Simulation summary

Crystal, Space group, System, Method, Remark, Result
Zr₄Mo₂C₃P₃, C2/c, -, r²SCAN, -, ρ × λ (worst axis) 33.2 ×10⁻¹⁶ Ω m²
Ba₄Ag₃In, Pmm2, -, r²SCAN, -, distance between nearest silver atoms 2.99 Å; dNN(Ag–In) 3.00 Å; dNN(Ba–Ag) 3.41 Å; dNN(Ba–In) 3.53 Å
Y₂Pd₄SnGe₃, P-4m2, -, r²SCAN, -, CIE 1976 lightness 75; a* 6; b* 6; chroma C* 9
Ga₂AsP(100) [zincblende (110)]/Ca₃PN(110), -, -, r2SCAN+rVV10, -, work of separation 0.80 J m-2; shortest film–substrate distance 2.40 Å; interface dipole barrier 2.12 eV
Mn₃S₄, P-1, -, HSE06, -, calculated Eg 0.46 eV
Y3CuGeS7, P63, Al on Ge's site, r2SCAN with HSE06 band edges, further charges may be stable, unpaired electron count at charge 0 1; unpaired electron count at charge -1 0.00
chalcopyrite CuBS₂, -, "palladium incorporated on the copper sublattice, 1 out of 8", PBEsol, "doubtful: the moment doesn't fit the electron count, so bands are partly filled on this k-mesh", total spin moment per cell 0.850 μB; largest atomic spin magnetic moment 0.318 μB
HfFeZn2, Cmcm, -, r²SCAN, -, calculated Eg 0.00 eV